Compound & Symmetry & System & Functional & Remark & Result \\
\hline
fluorite-type PtIn2 & - & - & N12 & without LO-TO splitting & highest-frequency Γ mode without LO–TO splitting 140 1/cm \\
MoS2 & P63/mmc & C migration by the interstitial mechanism, bulk 2H, charge 0 & hybrid DFT (HSE06) & - & energy barrier for migration within the (0 0 1) plane 2.10 eV \\
K2LiYI6 & R3 & - & DD-RSH-CAM & - & calculated minimum direct band gap 5.654 eV \\
Cu2SiSe2S & Cmc21 & - & DFT (r2SCAN) & - & single-crystal elastic constant C44 27.0 GPa; single-crystal elastic constant C55 30.2 GPa; single-crystal elastic constant C66 33.1 GPa \\
Na2BaCuV2O8 & C2/c & - & DFT (r2SCAN) & - & incompressibility 73 GPa \\
YRhAs & Pnma & - & DFT (r2SCAN) & - & unscreened Drude plasma energy 2.77 eV; lowest principal unscreened plasma frequency 2.01 eV; lowest bulk plasmon energy 17.97 eV; absorptance averaged over the solar spectrum in the opaque limit 54 %; daylight transmittance of a 10 nm film 29 %; hyperbolic bandwidth 0.00 eV \\
ZrPt3Si2 & P6/mmm & - & hybrid DFT (HSE06) & - & incompressibility 210 GPa \\
Zr2Au3Zn3 & R3m & - & DFT (r2SCAN) & - & incompressibility 135 GPa \\
BaCuCmO2(BO3) & P4bm & - & DFT (r2SCAN) & - & B–O nearest-neighbor distance 1.38 angstrom; Cu–O nearest-neighbor distance 1.93 angstrom; nearest-neighbour distance d(Cm–O) 2.46 angstrom; Ba–O nearest-neighbor distance 2.79 angstrom \\
BaCaMoF7 & P21/c & - & r2SCAN+U & - & barium 5p occupation number per atom 5.9; occupied Ba 5p band centre relative to the VBM -10.97 eV; molybdenum 4d occupation number per atom 3.9; occupied Mo 4d band centre relative to the VBM -2.42 eV; fluorine 2p occupation number per atom 5.7; occupied F 2p band centre relative to the VBM -4.05 eV \\
Pd8BBi2 & C2/m & - & DFT (r2SCAN) & - & DOS(E_F) 0.38 per eV per atom \\
CuIn2Se3I & Cm & - & r2SCAN+rVV10 & - & copper 3d occupation number per atom 9.8; occupied Cu 3d band centre relative to the VBM -1.59 eV; indium 5s occupation number per atom 1.0; occupied In 5s band centre relative to the VBM -6.69 eV; indium 5p occupation number per atom 1.6; selenium 4p occupation number per atom 4.6 \\
arsenic substituted for phosphorus at the interface of In0.5Al0.5P grown on In0.5Ga0.5P(001) & - & areal density 1.55 × 10¹⁴ cm⁻² & hybrid DFT (HSE06) & - & site energy when replacing phosphorus in the interior of In0.5Ga0.5P, with the main interface site taken as zero 0.00 eV; energy of the impurity replacing P in the third atomic layer of In0.5Ga0.5P with respect to the main interface site 0.00 eV; energy of the P-site substitutional defect in the first atomic layer on the In0.5Ga0.5P side, relative to the primary interface site 0.03 eV; site energy when replacing phosphorus in the interior of In0.5Al0.5P, with the main interface site taken as zero 0.05 eV \\
Cu2MgSiSe2S2 (113) surface & Fmm2 & top layer Cu, then S, from the bulk band edges & hybrid DFT (HSE06) & - & valence band maximum below the vacuum level 5.86 eV \\
Ag2VO2(AsO4) & P-1 & As vacancy defect & r2SCAN with HSE06 band edges & - & number of unpaired spins in charge state +1 0.00; number of unpaired spins in charge state 0 1; number of unpaired spins in charge state -1 2; number of unpaired spins in charge state -2 1; number of unpaired spins in charge state -3 2; number of unpaired spins in charge state -4 1 \\
CaGa2P2 & P63/mmc & - & full matrix elements in PBEsol, on HSE06's bands & - & electron mobility calculated with full electron–phonon matrix elements 180 cm²/Vs; hole mobility calculated with full matrix elements 680 cm²/Vs \\